DFT results

## RuAl (space group P4/mmm)
PBEsol+DMFT results
electronic heat capacity coefficient: 4.596 mJ/(mol K²)

## Al5Pt2Ti (space group P2/m, No. 10)
PBEsol+DMFT results
electronic heat capacity coefficient: 12.296 mJ/(mol K²)

## LiNi2Pd2Pt4 (space group Imm2, No. 44)
PBEsol+DMFT results
electronic heat capacity coefficient: 41.544 mJ/(mol K²)

## SiV2 (space group I4/mcm, No. 140)
PBEsol+DMFT results
electronic heat capacity coefficient: 10.017 mJ/(mol K²)